r2SCAN predicts that NiAs-type VP (space group P6<sub>3</sub>/mmc) has a unit cell volume (Z = 2) of 55.96 Å³ and a volume per atom of 13.99 Å³.
r2SCAN+U predicts that Ba<sub>2</sub>FeO<sub>3</sub> (barium iron oxide) (space group P1) has a unit cell volume of 331.6 Å³ and a number of formula units Z of 3.
PBEsol gives ZnMg<sub>3</sub>S<sub>2</sub>Se<sub>2</sub> (space group Pm) a conventional cell volume of 186.6 Å³, a number of formula units Z of 1 and a volume per atom of 23.32 Å³.
r2SCAN gives BaFe<sub>3</sub>As<sub>3</sub> (barium iron arsenide) (space group P2<sub>1</sub>/m) a unit cell volume of 291.6 Å³ and a number of formula units Z of 2.
r2SCANh predicts that TlY7Ta24N48 (space group Cm) has a unit-cell volume of 1813 Å³ and a number of formula units Z of 2.
PBE gives In<sub>3</sub>GaN<sub>4</sub> (indium gallium nitride) (space group P3m1) a volume of the conventional unit cell of 119.4 Å³ and a number of formula units Z of 1.
PBEsol gives MnSi (space group Pm-3m) a unit cell volume (Z = 1) of 21.44 Å³ and a volume per atom of 10.72 Å³.
PET-OMat-S (machine-learned potential) gives Y<sub>3</sub>Pd<sub>3</sub>Zn<sub>2</sub>Cd intermetallic (space group Amm2) a volume of the conventional unit cell (18 atoms) of 370.7 Å³.
PET-OMat-S (machine-learned potential) gives Fe<sub>4</sub>Ni intermetallic (space group Fmmm) a cell volume V of 228.3 Å³ and a number of formula units Z of 4.
r2SCAN predicts that LiPdPtZn (space group F-43m) has a unit cell volume (Z = 4) of 213.9 Å³.
vdW-DF-C09 predicts that NbV<sub>3</sub>C<sub>4</sub> (niobium vanadium carbide) (space group Pmm2) has a unit cell volume of 95.20 Å³, a number of atoms in the cell of 8 and a volume per atom of 11.90 Å³.
r2SCAN predicts that Ge<sub>2</sub>BiSbTe<sub>5</sub> (space group Cm) has a cell volume of 589.7 Å³, a number of formula units Z of 2 and a volume per atom of 32.76 Å³.
PBEsol gives TaNbCo<sub>4</sub> intermetallic (space group P-6m2) a volume of the conventional unit cell of 146.2 Å³, a number of formula units Z of 2 and a volume per atom of 12.18 Å³.
PET-MAD-S 1.6 (machine-learned potential) predicts that Pd<sub>6</sub>CuGa<sub>5</sub> intermetallic (space group P2/m) (remark: doubtful: it relaxed to a cell whose proportions differ from the given one's by over 8%) has a volume of the unit cell of 170.9 Å³ and a number of atoms in the cell of 12.
r2SCAN predicts that Mn<sub>4</sub>Fe<sub>3</sub>Al intermetallic (space group Immm) has a volume of the unit cell of 203.8 Å³ and a number of formula units Z of 2.
r2SCAN gives Rh<sub>5</sub>Pt<sub>4</sub> intermetallic (space group I4/mmm) a unit-cell volume (18 atoms) of 259.4 Å³.
PBEsol predicts that K<sub>2</sub>InCoO<sub>4</sub> (potassium indium cobalt oxide) (space group Cm) has a volume of the unit cell (Z = 2) of 295.8 Å³ and a volume per atom of 18.49 Å³.
SevenNet-l3i5 (machine-learned potential) gives Cr<sub>3</sub>Mo<sub>3</sub>Ge<sub>2</sub> (chromium molybdenum germanide) (space group R32) a unit cell volume (hexagonal axes, Z = 3) of 329.1 Å³.
PET-MAD-S 1.6 (machine-learned potential) predicts that BeTe (space group F-43m) has a cell volume of 181.3 Å³, a number of atoms in the cell of 8 and a volume per atom of 22.66 Å³.
r2SCAN gives Ga<sub>2</sub>O<sub>3</sub> (gallium oxide) (space group P6<sub>3</sub>/mmc) a unit cell volume of 101.9 Å³ and a number of formula units Z of 2.
r2SCAN predicts that SmPt2Cu3 (space group P6/mmm) has a cell volume of 97.32 Å³, a number of atoms in the cell of 6 and a volume per atom of 16.22 Å³.
r2SCAN+rVV10 gives NaC3ON3 (space group Pbca) a volume of the conventional unit cell of 908.2 Å³ and a number of formula units Z of 8.
rev-vdW-DF2 gives Tl2TeI6 (space group P21/c) a unit cell volume of 724.7 Å³ and a number of atoms in the cell of 18.
LDA predicts that ordered In<sub>0.5</sub>Al<sub>0.5</sub>N (space group P3m1) has a unit cell volume (4 atoms) of 50.65 Å³.